Computed values

According to r²SCAN, La₂Y₃Ru₂ [C2/m] has a cell volume (14 atoms) of 393.0 Å³.

At the r²SCAN level, GeWO5 [I-4] shows a unit cell volume (70 atoms) of 840.7 Å³.

At the PET-OMat-S (machine-learned potential) level, Ni2B [I4/mcm] shows a unit cell volume of 104.8 Å³ and a number of formula units Z of 4.

According to vdW-DF2, PbTaSe₂ [P6̄m2] has a volume of the unit cell (4 atoms) of 109.7 Å³ and a volume per atom of 27.42 Å³.

At the GGA-PBE level, ZrBe₂ [Fd3̄m] shows a cell volume V of 312.5 Å³ and a number of formula units Z of 8.

At the PBE0 level, zinc-blende silver iodide shows a unit cell volume (8 atoms) of 290.2 Å³ and a volume per atom of 36.27 Å³.

According to r2SCAN+rVV10, Cu₂MnHfS₄ [Pc] has a cell volume of 284.3 Å³ and a number of formula units Z of 2.

At the PBEsol+D3 level, Cd₃ZnS₄ [R3̄m] shows a unit cell volume (hexagonal axes) of 439.1 Å³ and a number of formula units Z of 3.